First-principles data

Calculations on Ta4Nb4MnFe (Cmmm) with PBEsol+DMFT yield a γ of 22.29 mJ/(mol K²).
With PBEsol+DMFT, we obtain for Mn6CN2 (P-31m) (external pressure of 10 GPa) a γ of 103.05 mJ/(mol K²).
Calculations on V4N3 (R-3m) (using the Ti4N3 cell parameters) with PBEsol+DMFT yield a γ of 18.676 mJ/(mol K²).
Calculations on Ni2Pd2GeSi (P4/mmm) with PBEsol+DMFT yield a γ of 6.378 mJ/(mol K²).
With PBEsol+DMFT, we obtain for a slab cut parallel to the (10-11) plane of IrRh2In4 (around 8 Å in thickness, indices relative to the ordered structure's axes, outermost In exchanged for Al) a γ of 8.610 mJ/(mol K²).
Calculations on the CoNiAs (110) surface (F-43m) (slab thickness = 5.7 Å) with PBEsol+DMFT yield a γ of 10.473 mJ/(mol K²).
Calculations on hcp Ru (P63/mmc) (+1.12% shear strain between [1-100] and [0001]) with PBEsol+DMFT yield a γ of 2.185 mJ/(mol K²). Experiment gives unstrained Ru (P63/mmc) a Sommerfeld coefficient of 3.1 mJ/(mol K²).
With PBEsol+DMFT, we obtain for Ru4Ag2Cu5Ni (Cm) a γ of 58.85 mJ/(mol K²).
Calculations on Ru6Al (R-3) with PBEsol+DMFT yield a γ of 27.202 mJ/(mol K²).
Calculations on Tl2RhF6 (Fm-3m) (uniaxially strained by -2% along [110]) with PBEsol+DMFT yield a γ of 23.553 mJ/(mol K²).
Calculations on Co4ZnSi3 (R3) with PBEsol+DMFT yield a γ of 28.400 mJ/(mol K²).
Calculations on VTaC2 (R-3m) (using the HfTaC2 cell parameters) with PBEsol+DMFT yield a γ of 6.136 mJ/(mol K²).
Calculations on CoNi2Ag3Al6 (Pm) with PBEsol+DMFT yield a γ of 12.71 mJ/(mol K²).
With PBEsol+DMFT, we obtain for W3Co (Pm-3n) (using the V3Co cell parameters) a γ of 11.812 mJ/(mol K²).
With PBEsol+DMFT, we obtain for ZrTiSi (I4/mmm) a γ of 8.319 mJ/(mol K²).
Calculations on NiCu2Ru6 (Immm) with PBEsol+DMFT yield a γ of 21.429 mJ/(mol K²).
With PBEsol+DMFT, we obtain for BaSrAgCuO4 (Pmmm) a γ of 2.216 mJ/(mol K²).
Calculations on HfV5 (Cmmm) with PBEsol+DMFT yield a γ of 37.308 mJ/(mol K²).
With PBEsol+DMFT, we obtain for BaNi3Cu2 (P6/mmm) a γ of 20.190 mJ/(mol K²).
Calculations on Ni2AgCuIn2 (P3m1) with PBEsol+DMFT yield a γ of 8.658 mJ/(mol K²).
Calculations on NiSiP2 (P-4m2) (under biaxial strain of +0.5% in the (001) plane) with PBEsol+DMFT yield a γ of 5.032 mJ/(mol K²).
Calculations on TaCoAl (P-62m) with PBEsol+DMFT yield a γ of 3.582 mJ/(mol K²).
With PBEsol+DMFT, we obtain for the Ni3CuAl2 (110) surface (P4/mmm) (slab thickness = 4.1 Å) a γ of 5.946 mJ/(mol K²).
With PBEsol+DMFT, we obtain for LaNiSb (P6_3/mmc) a γ of 3.696 mJ/(mol K²).